DFT results

GGA-PBEsol run on TiMo5Ir2 [P-4m2] finished: frequency of the lowest Γ-point optical mode (negative values denote imaginary frequencies) = 83.20 cm-1
HSE06 run on FrYCdS3 [Cmcm] finished: calculated smallest direct gap = 3.67 eV, calculated E_gap with SO coupling = 3.60 eV, calculated direct band gap with SOC = 3.60 eV
r²SCAN run on La2SnO5(010) surface [Pnma] finished: E_surf = 0.96 J/m^2
r2SCAN with HSE06 band edges run on Hf2ON2 [P1], niobium-on-hafnium substitution, site 1a at 0.51 0.0 0.49 finished: zero-phonon transition energy for hole capture by the q = 0 defect = 2.50 eV, Franck–Condon shift for hole capture at charge 0 = 0.59 eV, mean phonon energy ħω for hole capture at q = 0 = 70 meV, lower limit on the Huang–Rhys factor for hole capture by a center of charge 0 = 8.4, photoluminescence peak energy for radiative recombination of a valence-band hole with the defect in charge state 0 = 1.91 eV
r²SCAN run on La3IrPd2Sn3 [P-62m] finished: interband contribution to ε2 at 0.5 eV = 17, interband contribution to ε2 at 0.75 eV = 10, interband contribution to ε2 at 1 eV = 17, interband contribution to ε2 at 1.25 eV = 20, interband contribution to ε2 at 1.5 eV = 22, interband contribution to ε2 at 2 eV = 21
r²SCAN run on Ca2Pt3Al4Si [P-4m2] finished: volume-normalized absorption cross section of a small nanosphere in water (400–700 nm) = 24 μm²/μm³, volume-normalized absorption cross section of a small nanosphere in water (700–1350 nm) = 4.8 μm²/μm³
r2SCAN+rVV10 run on W2SeTe3 [P21/m], 2D slab, 1 layer finished: cleavage energy = 0.35 J/m^2
r²SCAN run on Mg2ZnO3 [Immm] finished: bulk modulus = 175 GPa